Cs$_2$GeF$_2$Cl$_4$ (No. 139); r2SCAN+D3(BJ)-ATM; mean electron effective mass 0.76 m_e